Within r2SCAN+rVV10, RbNpAu2Sb2 (P-3m1, trigonal) is found to have an enthalpy of formation of -0.65 eV atom⁻¹.
Within DFT-r2SCAN, CuAl5Se8 (P-42m) (at 600 K) is found to have a κph ∥ a of 3.3 W/(m K), a b-direction phonon thermal conductivity kph of 3.3 W/(m K) and a lattice thermal conductivity along [001] of 1.9 W/(m K).
Within DFT-r2SCAN, Ba2Ir2As2N (P-1, triclinic) is found to have an unscreened free-carrier plasma energy ħω_p of 3.06 eV, an unscreened plasma energy (minimum over polarisation directions) of 1.62 eV, a lowest plasmon frequency of 12.59 eV, a solar absorptance of an opaque sample of 55 %, a light transmittance τv of a 10 nm layer of 45 % and a width of the hyperbolic frequency range of 0.00 eV.
CaLa2B10O19 (C2, monoclinic) was studied in GW (G0W0@r2SCAN), where its computed smallest valence-to-conduction band separation at the same k-point equals 9.13 eV, its quasi-particle pole strength at the valence band top equals 0.80, its quasiparticle weight at the conduction band minimum equals 0.87, its computed electronic band gap Eg with SOC included equals 9.06 eV and its computed SOC-corrected minimum direct gap equals 9.06 eV. Measurements on it find a band gap of 8.3 eV.
Within DFT-r2SCAN, YIr2Sn2 (P4/nmm, tetragonal) is found to have a reflectivity (450 nm) of 43 %, a reflectivity (550 nm) of 50 %, a reflectivity (633 nm) of 50 % and a reflectivity (650 nm) of 50 %.
La2SiO4(CN2) (P-1, triclinic) was studied in DFT-r2SCAN, where its enthalpy of formation equals -2.60 eV atom⁻¹.
Within HSE06 with spin–orbit coupling, hole carriers in Zn3InGaO6 (R3m, rhombohedral) is found to have a maximum S²σ/τ at 300 K of 8.1 ×10¹⁰ W/(m K² s), a maximum S²σ/τ at 600 K of 15 ×10¹⁰ W/(m K² s) and a maximum S²σ/τ at 900 K of 24 ×10¹⁰ W/(m K² s).
Within DFT-r2SCAN, La3SnC (Pm-3m, cubic) is found to have a density of states at the Fermi level with spin-orbit coupling of 0.48 per eV per atom.